Simulation summary

PET-MAD-S 1.6 (machine-learned potential) gives CsRbLi2Hg2Se4 in Cmm2 a volume of the conventional unit cell of 599.2 Å³, a number of formula units Z of 2 and a volume per atom of 29.96 Å³.
MACE-MPA-0 (machine-learned potential) predicts that PbCu2O2 in I41/amd has a cell volume V (20 atoms) of 308.7 Å³ and a volume per atom of 15.44 Å³.
r2SCAN+rVV10 predicts that Y2PtP2S in C2/m has a conventional cell volume of 559.2 Å³ and a number of atoms in the cell of 24.
optB88-vdW predicts that Cs2WO2F4 in C2/m has a conventional cell volume (18 atoms) of 340.0 Å³ and a volume per atom of 18.89 Å³.
r2SCAN+rVV10 gives Tl2Ca3Br8 in C2/m a volume of the unit cell of 939.4 Å³ and a number of formula units Z of 2.
SevenNet-0 (machine-learned potential) predicts that Nb2W3Cr4 in P-3m1 has a volume of the unit cell of 130.7 Å³ and a number of formula units Z of 1.
r2SCAN meta-GGA predicts that Sc2Co3Zn in R-3m has a conventional cell volume (hexagonal axes) of 260.8 Å³ and a number of formula units Z of 3.
r2SCAN meta-GGA gives ThGa2 in I41/amd a unit cell volume (12 atoms) of 266.0 Å³.
EAM (force field) gives Fe2CoNi in R3m a unit cell volume (hexagonal axes, 12 atoms) of 135.9 Å³.
r2SCAN meta-GGA predicts that VPd5Au6 in Cmmm has a unit cell volume (Z = 2) of 387.4 Å³.
r2SCAN meta-GGA predicts that CaMg9Zn2 in I4_1/amd has a cell volume V of 1081 Å³, a number of atoms in the cell of 48 and a volume per atom of 22.52 Å³.
DFT (PBEsol) gives galena (PbS) in Fm-3m a conventional cell volume of 205.6 Å³ and a number of atoms in the cell of 8.
DFT (PBEsol) gives LiHfRhSn in F-43m a volume of the unit cell of 258.3 Å³, a number of atoms in the cell of 16 and a volume per atom of 16.14 Å³.
r2SCAN meta-GGA predicts that K2Ag2TiSe4 in C222 has a unit-cell volume (18 atoms) of 504.0 Å³.
DFT-LDA gives Mo2H in I4_1/amd a unit cell volume (Z = 8) of 258.0 Å³.
DFT (PBEsol) predicts that Fe2As in P4/nmm has a volume of the conventional unit cell (6 atoms) of 73.02 Å³.
MEAM (force field) predicts that MnFe3 in Pm-3m has a volume of the conventional unit cell of 47.65 Å³ and a number of atoms in the cell of 4.
DFT (PBEsol) gives L12 AuAg3 in Pm-3m a unit cell volume of 66.73 Å³ and a number of formula units Z of 1.
MACE-MPA-0 (machine-learned potential) predicts that TiPtCuAl in F-43m has a unit cell volume of 232.9 Å³, a number of atoms in the cell of 16 and a volume per atom of 14.56 Å³.
PET-MAD-S 1.6 (machine-learned potential) gives Sc3Au3ZnSn2 in Amm2 a unit-cell volume (18 atoms) of 358.2 Å³ and a volume per atom of 19.90 Å³.
DFT (PBEsol) gives ordered CuInS1.5Te0.5 in C2 a cell volume V (16 atoms) of 363.2 Å³.
SevenNet-l3i5 (machine-learned potential) predicts that YCd4SbO4 in P4/mmm has a unit-cell volume of 186.6 Å³, a number of atoms in the cell of 10 and a volume per atom of 18.66 Å³.
GFN1-xTB (tight binding) gives SnSi2 in C2/m a volume of the conventional unit cell (Z = 4) of 298.3 Å³.
r2SCAN+rVV10 gives SrCoN in Cmcm a conventional cell volume (24 atoms) of 425.0 Å³.
PET-OMat-S (machine-learned potential) gives CaRhSb2 in R3m a volume of the unit cell (hexagonal axes) of 298.7 Å³, a number of formula units Z of 3 and a volume per atom of 24.89 Å³.
SevenNet-l3i5 (machine-learned potential) gives TiNbAl4 in Amm2 a unit-cell volume (12 atoms) of 193.5 Å³.
r2SCAN meta-GGA gives SrSmAl4 in F-43m a conventional cell volume (Z = 4) of 528.2 Å³.
PET-OMAD-S (machine-learned potential) predicts that ordered Hg0.5Zn0.5Se0.5Te0.25S0.25 in R3m has a unit cell volume (hexagonal axes) of 624.0 Å³ and a number of atoms in the cell of 24.
LDA+SOC predicts that rock salt GeSe has a volume of the unit cell (Z = 4) of 169.1 Å³.
SOGGA predicts that CaPdAuZn in R3m has a cell volume (hexagonal axes, Z = 3) of 237.3 Å³.
r2SCAN meta-GGA gives NaSr2Pd2 in Immm a unit cell volume of 269.4 Å³ and a number of atoms in the cell of 10.
r2SCAN+rVV10 predicts that LiFeI4 in P2/m has a unit-cell volume of 192.7 Å³, a number of formula units Z of 1 and a volume per atom of 32.11 Å³.